Computed values

Within DFT (r2SCAN), cubic LiMgRhSi [No. 216] is found to have a conventional cell volume (16 atoms) of 217.1 Å³.